First-principles data

Q: What does r2SCAN give for La<sub>2</sub>Ni<sub>3</sub>P<sub>4</sub>Ru (P-4m2)?
A: The E above hull is 61 meV/atom, the E<sub>coh</sub> per atom is 5.21 eV per atom, the total DOS at the Fermi energy is 0.32 per eV per atom, the band-structure Sommerfeld coefficient γ<sub>band</sub> is 7.6 mJ/(mol K²) and the crystallographic density D<sub>x</sub> is 7.15 g/cm3.

Task: estimate the PBEsol+DMFT result for Cr<sub>6</sub>Fe<sub>7</sub> (R-3m) (+1% (0001) biaxial strain).
Answer: Sommerfeld constant 79.73 mJ/(mol K²)